Y3Cu7Zn2 in C2/m, monoclinic, neutral missing Y atom (V(Y)) (16-fold site), calculated in a cell of 36 atoms
functional: vdW-DF3-opt1
DOS within ~0.4 eV of E_F: 0.569 states/eV per atom

La3TiAl2O9 in Cmmm, orthorhombic
functional: DFT-LDA
DOS within ~0.4 eV of E_F: 0.218 states/eV per atom
spin polarization around the Fermi energy: 37.91 %
largest atomic spin magnetic moment: 0.730 Bohr magnetons

HfWTi2O8 in P-4m2, tetragonal
functional: HSE06 hybrid DFT
DOS within ~0.4 eV of E_F: 0.139 states/eV per atom

MgTiIrRh in F-43m, cubic, neutral Ti-on-Ir antisite defect (Ti(Ir)), calculated in a cell of 32 atoms
functional: SCAN+rVV10
DOS within ~0.4 eV of E_F: 0.413 states/eV per atom

ScZr3Zn8 in P3m1, trigonal, Mg incorporated on the Zr sublattice (Mg(Zr)) (next to 12 Zn and 4 Zr), sublattice concentration 1/9
functional: DFT (PBEsol)
DOS within ~0.4 eV of E_F: 0.843 states/eV per atom

Sc2Ru3Co in R-3m, rhombohedral
functional: r2SCAN meta-GGA
DOS within ~0.4 eV of E_F: 0.836 states/eV per atom
spin polarization around the Fermi energy: -17.67 %
largest atomic spin magnetic moment: 1.456 Bohr magnetons

Ag3Al5 in P2/m, monoclinic, neutral missing Al atom (V(Al)) (next to 3 Ag and 9 Al), calculated in a cell of 32 atoms
functional: r2SCAN meta-GGA
DOS within ~0.4 eV of E_F: 0.310 states/eV per atom

TiTa2NbS8 in P2/m, monoclinic, [100]–[001] shear strain: +3.6%
functional: HISS
DOS within ~0.4 eV of E_F: 0.362 states/eV per atom

VFe5C2 in P2_1, monoclinic
functional: r2SCAN+rVV10
remark: doubtful
DOS within ~0.4 eV of E_F: 0.601 states/eV per atom
spin polarization around the Fermi energy: -29.37 %
largest atomic spin magnetic moment: 2.530 Bohr magnetons
ΔH_mix relative to V3C (Pnma) and Fe3C (Pnma): -6.689 meV/atom

V3ZrS5Te3 in P3m1, trigonal
functional: BEEF-vdW
DOS within ~0.4 eV of E_F: 0.717 states/eV per atom
spin polarization around the Fermi energy: 67.27 %
largest atomic spin magnetic moment: 1.286 Bohr magnetons

TaNi2Pd in Pmmn
functional: MS-PBEl
DOS within ~0.4 eV of E_F: 0.595 states/eV per atom

Ba4Ir4Ga2SiGe in I4mm, tetragonal
functional: MS-B86bl
DOS within ~0.4 eV of E_F: 0.530 states/eV per atom

ZrTiSeTe3 in Pm, monoclinic
functional: rVV10
DOS within ~0.4 eV of E_F: 0.475 states/eV per atom
G_H: 18.90 GPa
aggregate Young's modulus Y (VRH): 47.15 GPa
isotropic Poisson ratio (VRH): 0.247

Hf2Ti2BiSb in I4mm, tetragonal
functional: r2SCAN-L
DOS within ~0.4 eV of E_F: 0.690 states/eV per atom

SnCd6S3Se4 in R3m, rhombohedral
functional: r2SCAN meta-GGA
remark: doubtful
DOS within ~0.4 eV of E_F: 0.080 states/eV per atom

Mo3VS8 in Cmcm, orthorhombic
functional: r2SCAN+SOC
DOS within ~0.4 eV of E_F: 0.317 states/eV per atom

CrPd4Au3 in I4/mmm, tetragonal, FM
functional: WC
DOS within ~0.4 eV of E_F: 0.794 states/eV per atom
spin polarization around the Fermi energy: 43.63 %
largest atomic spin magnetic moment: 3.009 Bohr magnetons

CdPbAsSb in I2_12_12_1, orthorhombic
functional: AM05
DOS within ~0.4 eV of E_F: 0.188 states/eV per atom

LaRh2NiB in P4/mmm
functional: DFT (PBEsol)
DOS within ~0.4 eV of E_F: 0.232 states/eV per atom
maximum phonon frequency at Γ (simulation cell): 618.7 cm^-1

ScNi5 in P6/mmm, hexagonal
functional: DFT-LDA
DOS within ~0.4 eV of E_F: 1.107 states/eV per atom
spin polarization around the Fermi energy: -22.59 %

HfW2TiO8 in Cmm2, orthorhombic
functional: r2SCAN meta-GGA
DOS within ~0.4 eV of E_F: 0.329 states/eV per atom

TiVSn2S8 in P-3m1, trigonal
functional: LDA (VWN)
DOS within ~0.4 eV of E_F: 0.333 states/eV per atom
spin polarization around the Fermi energy: 53.64 %
largest atomic spin magnetic moment: 1.090 Bohr magnetons

NbFePd14 in P4/mmm, tetragonal, neutral Fe-on-Pd antisite defect (Fe(Pd)) (site 4 of 5), calculated in a cell of 32 atoms
functional: optB86b-vdW
DOS within ~0.4 eV of E_F: 1.013 states/eV per atom
spin polarization around the Fermi energy: -14.50 %
total spin moment per cell: 11.78 Bohr magnetons
largest atomic spin magnetic moment: 3.179 Bohr magnetons

TiV3Mo4Pd4 in I4mm, tetragonal
functional: r2SCAN-L
DOS within ~0.4 eV of E_F: 0.848 states/eV per atom
ΔH_mix relative to VMoPd (P4/nmm) and TiMoPd (P4/nmm): -5.938 meV/atom